DFT results

| Formula | Space group | Method | Result | lab value |
|---|---|---|---|---|
| monoclinic Rb2Pd2NpTe4 | C2/m, no. 12 | r²SCAN+rVV10 | energy above the ground-state hull 79 meV/atom; E_coh 3.76 eV per atom; electronic density of states at the Fermi level N(EF) 0.46 per eV per atom; bare electronic specific heat coefficient γ 9.72 mJ/(mol K²); crystallographic density Dx 6.65 g/cm^3; formation enthalpy with spin-orbit coupling -0.912 eV per atom | - |
| orthorhombic CaMnAs2 | Fmm2, no. 42 | r2SCAN meta-GGA | energy above the ground-state hull 9 meV/atom; E_coh 3.66 eV per atom; electronic density of states at the Fermi level N(EF) 0.05 per eV per atom; bare electronic specific heat coefficient γ 0.44 mJ/(mol K²); crystallographic density Dx 4.79 g/cm^3 | - |
| rhombohedral Ba2Sn7 | R-3m, no. 166 | r2SCAN meta-GGA | energy above the ground-state hull 178 meV/atom; E_coh 3.27 eV per atom; electronic density of states at the Fermi level N(EF) 0.58 per eV per atom; bare electronic specific heat coefficient γ 12.33 mJ/(mol K²); crystallographic density Dx 6.38 g/cm^3; formation enthalpy with spin-orbit coupling -0.285 eV per atom | - |
| orthorhombic ScHf2Zr7 | Immm, no. 71 | r2SCAN meta-GGA | energy above the ground-state hull 80 meV/atom; E_coh 5.60 eV per atom; electronic density of states at the Fermi level N(EF) 0.94 per eV per atom; bare electronic specific heat coefficient γ 22.1 mJ/(mol K²); crystallographic density Dx 7.47 g/cm^3; formation enthalpy with spin-orbit coupling 0.055 eV per atom | - |
| Zr4GaAsN2 | P-6m2 | r2SCAN meta-GGA | energy above the ground-state hull 112 meV/atom; E_coh 6.13 eV per atom; electronic density of states at the Fermi level N(EF) 0.36 per eV per atom; bare electronic specific heat coefficient γ 6.72 mJ/(mol K²); crystallographic density Dx 6.97 g/cm^3 | - |
| tetragonal SrCuAgGe2 | I-4m2, no. 119 | r2SCAN meta-GGA | energy above the ground-state hull 34 meV/atom; E_coh 3.61 eV per atom; electronic density of states at the Fermi level N(EF) 0.30 per eV per atom; bare electronic specific heat coefficient γ 3.55 mJ/(mol K²); crystallographic density Dx 6.70 g/cm^3 | - |
| Dy2Cu12Ga5 | R-3m | r2SCAN meta-GGA | energy above the ground-state hull 53 meV/atom; electronic density of states at the Fermi level N(EF) 0.41 per eV per atom; bare electronic specific heat coefficient γ 18.2 mJ/(mol K²); crystallographic density Dx 8.87 g/cm^3 | - |
| Sc6MgAl3 | P21/m | r2SCAN meta-GGA | energy above the ground-state hull 52 meV/atom; E_coh 3.96 eV per atom; electronic density of states at the Fermi level N(EF) 0.78 per eV per atom; bare electronic specific heat coefficient γ 18.3 mJ/(mol K²); crystallographic density Dx 2.95 g/cm^3 | - |
| rhombohedral YScMg2Au4 | R-3m, no. 166 | r2SCAN meta-GGA | energy above the ground-state hull 6 meV/atom; E_coh 3.95 eV per atom; electronic density of states at the Fermi level N(EF) 0.46 per eV per atom; bare electronic specific heat coefficient γ 8.64 mJ/(mol K²); crystallographic density Dx 10.35 g/cm^3; formation enthalpy with spin-orbit coupling -0.817 eV per atom | - |
| Sr2Pd3AuAl4 | P-4m2 | r2SCAN meta-GGA | energy above the ground-state hull 66 meV/atom; E_coh 4.10 eV per atom; electronic density of states at the Fermi level N(EF) 0.51 per eV per atom; bare electronic specific heat coefficient γ 12.0 mJ/(mol K²); crystallographic density Dx 6.51 g/cm^3; formation enthalpy with spin-orbit coupling -0.739 eV per atom | - |
| hexagonal La2Pt7Al12 | P-6, no. 174 | r2SCAN meta-GGA | energy above the ground-state hull 24 meV/atom; E_coh 5.40 eV per atom; electronic density of states at the Fermi level N(EF) 0.24 per eV per atom; bare electronic specific heat coefficient γ 11.6 mJ/(mol K²); crystallographic density Dx 9.03 g/cm^3; formation enthalpy with spin-orbit coupling -1.065 eV per atom | - |
| cubic Sc12Ni6In | Im-3, no. 204 | r2SCAN meta-GGA | energy above the ground-state hull 13 meV/atom; E_coh 4.52 eV per atom; electronic density of states at the Fermi level N(EF) 0.88 per eV per atom; bare electronic specific heat coefficient γ 39.3 mJ/(mol K²); crystallographic density Dx 4.56 g/cm^3 | - |
| hexagonal Ta2IrGa3 | P63/mmc, no. 194 | r2SCAN meta-GGA | energy above the ground-state hull 35 meV/atom; E_coh 5.67 eV per atom; electronic density of states at the Fermi level N(EF) 0.42 per eV per atom; bare electronic specific heat coefficient γ 5.94 mJ/(mol K²); crystallographic density Dx 13.93 g/cm^3; formation enthalpy with spin-orbit coupling -0.412 eV per atom | - |
| Rh8Pt2Al | C2/m | r2SCAN meta-GGA | energy above the ground-state hull 40 meV/atom; E_coh 5.53 eV per atom; electronic density of states at the Fermi level N(EF) 1.14 per eV per atom; bare electronic specific heat coefficient γ 29.6 mJ/(mol K²); crystallographic density Dx 13.4 g/cm^3; formation enthalpy with spin-orbit coupling -0.210 eV per atom | - |
| cubic Y4PdIn12 | Im-3m, no. 229 | r2SCAN meta-GGA | energy above the ground-state hull 34 meV/atom; E_coh 3.44 eV per atom; electronic density of states at the Fermi level N(EF) 0.22 per eV per atom; bare electronic specific heat coefficient γ 8.7 mJ/(mol K²); crystallographic density Dx 7.46 g/cm^3 | - |
| orthorhombic Ca4Ni4Si3 | Cmcm, no. 63 | r2SCAN meta-GGA | energy above the ground-state hull 5 meV/atom; E_coh 4.26 eV per atom; electronic density of states at the Fermi level N(EF) 0.39 per eV per atom; bare electronic specific heat coefficient γ 10.1 mJ/(mol K²); crystallographic density Dx 3.90 g/cm^3 | - |
| rhombohedral BaY2Mg9 | R-3m, no. 166 | r2SCAN meta-GGA | energy above the ground-state hull 11 meV/atom; E_coh 2.22 eV per atom; electronic density of states at the Fermi level N(EF) 0.77 per eV per atom; bare electronic specific heat coefficient γ 21.6 mJ/(mol K²); crystallographic density Dx 2.69 g/cm^3 | - |
| NiPt3 | Pnma | r2SCAN meta-GGA | energy above the ground-state hull 56 meV/atom; E_coh 5.47 eV per atom; electronic density of states at the Fermi level N(EF) 0.95 per eV per atom; bare electronic specific heat coefficient γ 8.96 mJ/(mol K²); crystallographic density Dx 18.49 g/cm^3; formation enthalpy with spin-orbit coupling -0.036 eV per atom | - |
| orthorhombic Mn3GeN | Cmcm, no. 63 | r2SCAN meta-GGA | energy above the ground-state hull 0.0 meV/atom; E_coh 4.07 eV per atom; electronic density of states at the Fermi level N(EF) 0.35 per eV per atom; bare electronic specific heat coefficient γ 4.15 mJ/(mol K²); crystallographic density Dx 6.49 g/cm^3 | - |
| cubic Ta3Al | Pm-3n, no. 223 | r2SCAN meta-GGA | energy above the ground-state hull 76 meV/atom; E_coh 7.02 eV per atom; electronic density of states at the Fermi level N(EF) 1.35 per eV per atom; bare electronic specific heat coefficient γ 12.68 mJ/(mol K²); crystallographic density Dx 13.61 g/cm^3; formation enthalpy with spin-orbit coupling -0.158 eV per atom | Ta3Al (phase not stated): formation enthalpy -37.2 kJ/mol (298 K, Knudsen effusion mass spectrometry) |
| hexagonal Zr6TiAs2 | P-62m, no. 189 | r2SCAN meta-GGA | energy above the ground-state hull 99 meV/atom; E_coh 5.59 eV per atom; electronic density of states at the Fermi level N(EF) 0.52 per eV per atom; bare electronic specific heat coefficient γ 10.98 mJ/(mol K²); crystallographic density Dx 6.71 g/cm^3 | - |
| monoclinic Y4PdPt3 | Pm, no. 6 | r2SCAN meta-GGA | energy above the ground-state hull 0.0 meV/atom; E_coh 5.95 eV per atom; electronic density of states at the Fermi level N(EF) 0.58 per eV per atom; bare electronic specific heat coefficient γ 11.04 mJ/(mol K²); crystallographic density Dx 9.84 g/cm^3; formation enthalpy with spin-orbit coupling -1.227 eV per atom | - |
| rhombohedral Ca2Ni2Zn15 | R-3m, no. 166 | r2SCAN meta-GGA | energy above the ground-state hull 62 meV/atom; E_coh 2.07 eV per atom; electronic density of states at the Fermi level N(EF) 0.30 per eV per atom; bare electronic specific heat coefficient γ 13.3 mJ/(mol K²); crystallographic density Dx 6.74 g/cm^3 | - |
| rhombohedral K4AgU3S8 | R-3m, no. 166 | r²SCAN+rVV10 | energy above the ground-state hull 44 meV/atom; E_coh 4.70 eV per atom; electronic density of states at the Fermi level N(EF) 0.24 per eV per atom; bare electronic specific heat coefficient γ 9.1 mJ/(mol K²); crystallographic density Dx 4.95 g/cm^3; formation enthalpy with spin-orbit coupling -1.599 eV per atom | - |